According to GFN1-xTB (tight binding), GaAl4P5 (I-4m2) has a unit cell volume of 432.7 Å³ and a number of atoms in the cell of 20.